{"compound": "DyFe2SiC(100) slab", "space_group": "#63", "system": "top layer DyFe2SiC, then DyFe2SiC", "method": "r²SCAN", "tensile surface stress averaged over directions [N/m]": 0.5}
{"compound": "YNiGa4(010) slab", "space_group": "#63", "system": "top layer half a layer of Ga, then Ga", "method": "r²SCAN", "tensile surface stress averaged over directions [N/m]": 1.1}
{"compound": "palladium dioxide(110) slab", "space_group": "#58", "system": "top layer O, then O and 2 Pd", "method": "r²SCAN", "tensile surface stress averaged over directions [N/m]": 1.2}
{"compound": "SrGaTeO5", "space_group": "C2/c", "system": "(001) surface, ending in half a plane of Te over O", "method": "r²SCAN", "tensile surface stress averaged over directions [N/m]": -0.6}